SevenNet-0 (machine-learned potential) predicts that CaNi2As2 in I4/mmm, tetragonal has a unit cell volume of 166.8 Å³ and a number of atoms in the cell of 10.